Task: estimate the LDA result for NaBaSb [P4/nmm].
Answer: cell volume (6 atoms) 198.2 Å³

Q: What does r2SCAN give for CaY2ScS4 [P2/m]?
A: The unit cell volume (Z = 1) is 164.5 Å³.

Q: What does r2SCAN give for TiRhNi₂ [P4/mmm, #123]?
A: The unit cell volume is 49.33 Å³ and the number of atoms in the cell is 4.

Q: What does r2SCAN give for UCoC₂ [P4/nmm, #129]?
A: The cell volume is 87.60 Å³ and the number of formula units Z is 2.

Task: estimate the r²SCAN+rVV10 result for Li₂Sr₄Mg₆N₇ [P3̄m1, #164].
Answer: cell volume 293.7 Å³, number of atoms in the cell 19 and volume per atom 15.46 Å³

Q: What does r2SCAN give for antiperovskite La₃InN [Pm3̄m, #221]?
A: The conventional cell volume is 135.5 Å³, the number of atoms in the cell is 5 and the volume per atom is 27.10 Å³.

Q: What does HSE06 give for Ba₄WO₇ [C2/c, #15]?
A: The unit cell volume (48 atoms) is 836.2 Å³ and the volume per atom is 17.42 Å³.

Task: estimate the r²SCAN+rVV10 result for GaB₃N₃As [R3m, #160].
Answer: volume of the unit cell (hexagonal axes) 218.8 Å³ and number of formula units Z 3

Q: What does MACE-MPA-0+D3(BJ) (machine-learned potential) give for rhombohedral BiAlO₃ [R3c, #161]?
A: The unit cell volume (hexagonal axes) is 337.9 Å³ and the number of formula units Z is 6.

Q: What does r²SCAN+rVV10 give for CsTlBiBr₅ [Ima2, #46]?
A: The volume of the unit cell (Z = 4) is 1115 Å³.

Q: What does PBEsol give for TaHfSi₂P₂ [P4mm, #99]?
A: The unit cell volume is 92.91 Å³ and the number of formula units Z is 1.

Q: What does r²SCANh give for ferroelectric LiNbO3 [R3c]?
A: The unit cell volume (hexagonal axes) is 314.7 Å³ and the number of formula units Z is 6.

Q: What does r2SCAN give for Ta₃Sb₂ [R3̄m, #166]?
A: The conventional cell volume (hexagonal axes, 30 atoms) is 636.4 Å³.

Q: What does MACE-MPA-0 (machine-learned potential) give for ZnHfO₃ [R3̄, #148]?
A: The unit cell volume (hexagonal axes, 30 atoms) is 356.6 Å³ and the volume per atom is 11.89 Å³.

Q: What does r2SCAN give for La₃Ga₆Si₅Ge [R3, #146]?
A: The cell volume V (hexagonal axes, 45 atoms) is 989.6 Å³.

Task: estimate the PBEsol result for Rb₂SrSn₂Se₄ [C2/m, #12].
Answer: conventional cell volume 580.0 Å³ and number of atoms in the cell 18

Task: estimate the r²SCAN+rVV10 result for Cs₂CuFeCl₆ [I4/mmm, #139].
Answer: unit cell volume (Z = 2) 492.4 Å³

Task: estimate the r²SCAN+rVV10 result for K₃Na₂In₄I₉ [Immm, #71].
Answer: unit cell volume 1363 Å³ and number of formula units Z 2

Q: What does r2SCAN give for CoAlO₃ [R3c, #161]?
A: The cell volume (hexagonal axes, 30 atoms) is 254.7 Å³.

Task: estimate the r2SCAN result for ZrIrCuSn [F-43m].
Answer: cell volume 270.6 Å³, number of atoms in the cell 16 and volume per atom 16.91 Å³

Task: estimate the r2SCAN result for Ca2GeSi [P21/m].
Answer: unit cell volume 193.2 Å³ and number of formula units Z 2

Q: What does r²SCAN+rVV10 give for TiMoP₂ [P6̄m2, #187]?
A: The unit cell volume (4 atoms) is 58.76 Å³ and the volume per atom is 14.69 Å³.

Q: What does optPBE-vdW give for GaGePb [R-3m]?
A: The unit-cell volume (hexagonal axes, Z = 6) is 536.3 Å³ and the volume per atom is 29.80 Å³.

Task: estimate the r2SCAN result for BaSrCa₂Sb₂O [I4mm, #107].
Answer: volume of the unit cell 409.5 Å³, number of formula units Z 2 and volume per atom 29.25 Å³